Computed values

Formula  Space group  Theory  Remark  Result
AgCrTe₂  R3̄m  r2SCAN  other calculations of this phase find no net moment  magnetic moment 3.00 μB/formula unit
Ga₃N₂  P3m1  r2SCAN  -  total spin moment 0.00 μB per formula unit
CuAg₅  P4/nmm  r2SCAN  -  net moment 0.00 μB/formula unit
ZnSiP₂  Pca2₁  HSE06  -  net moment 0.00 μB/formula unit